Calculated properties

SnSe2 monolayer/Pd(100) by r²SCAN+rVV10 (remark: the sheet didn't stay whole) => unrelaxed work of adhesion 4.402 J/m², equilibrium interlayer distance deq 1.596 Å, contact work function 5.164 eV, vacuum level shift on adding the 2D layer -0.016 eV
Ge2Nb2Ta(100) slab (No. 127), 3.4-Å-thick slab by PET-MAD-S 1.6 (machine-learned potential) => surface energy per unit area 2.4 J/m²
Ba2O8P2Sr (No. 166) by HSE06 => theoretical band gap 7.2 eV
orthorhombic zinc silicon nitride (No. 33), N(i) defect, in the growth environment that most promotes this defect by r²SCAN with HSE06 band edges => energy of formation for net charge -3 with the electron chemical potential at the VBM 18.62 eV
Ba2O2SeTeZn2 (No. 156) by PBEsol => V/N 24 Å³ per atom
B3Mo2 (No. 63) by r2SCAN => G-modulus 178 GPa, elastic modulus 450 GPa, Poisson's ratio σ 0.26, ρ_calc 7.97 g/cm3, inverse volume compressibility 318 GPa, universal elastic anisotropy index 0.26
NaO2Pr (No. 141), Cl(O) defect, in the growth environment that most promotes this defect by r²SCAN with HSE06 band edges (remark: further charges may be stable) => energy of formation for net charge +1 with the electron chemical potential at the VBM -1.43 eV, energy of formation for net charge -1 with the electron chemical potential at the VBM 8.07 eV
Cu2Hg2O5Sn (No. 2) by r²SCAN+rVV10 => ρ_calc 8.33 g/cm3, decomposition energy ΔEd (compound minus competing phases) 150 meV per atom, cohesive energy 3.59 eV/atom, DOS(EF) 0.04 per eV per atom